DFT results

chalcopyrite CuBTe2 was studied in r²SCAN+rVV10, where its volume of the conventional unit cell equals 341.9 Å³ and its number of atoms in the cell equals 16.